Calculated properties

Compound; Space group; Functional; Result
Fe5Ni; Cmmm; SevenNet-0 (machine-learned potential); volume of the unit cell (12 atoms) 136.7 Å³
Zn3SSeTe; #44; DFT-r2SCAN; unit cell volume (Z = 2) 281.5 Å³
B4Al2PSb5; #156; DFT-r2SCAN; "volume of the unit cell 243.4 Å³; number of atoms in the cell 12"
Mo2C; Pbcn; PBE0; unit cell volume (12 atoms) 145.9 Å³
C10H10CuN2S8; #2; r2SCAN+D3(BJ); "volume of the conventional unit cell (Z = 2) 794.2 Å³; volume per atom 12.81 Å³"
CH4EuNaO7P2; P21/c; r2SCAN+rVV10; "unit cell volume 659.8 Å³; number of formula units Z 4; volume per atom 10.31 Å³"
Cu4ZrSe4; #160; DFT-HSE06; "unit cell volume (hexagonal axes) 588.6 Å³; number of formula units Z 3"
FePd4; I4/m; DFT-r2SCAN; "volume of the unit cell (Z = 2) 145.2 Å³; volume per atom 14.52 Å³"
Zr2C; R-3m; DFT-r2SCAN; "conventional cell volume (hexagonal axes) 156.1 Å³; number of formula units Z 3"
SrCuNiZn2; Cmcm; r2SCAN+rVV10; "unit cell volume 354.8 Å³; number of atoms in the cell 20"
Sr2HgCd; #123; DFT-r2SCAN; "unit cell volume 128.3 Å³; number of formula units Z 1"
Mg2HgCdS4; #82; r2SCAN+rVV10; unit cell volume (16 atoms) 381.0 Å³